crystal  symmetry  functional  incompressibility [GPa]
Fe2IrAu5  P4/mmm, No. 123  DFT-r2SCAN  170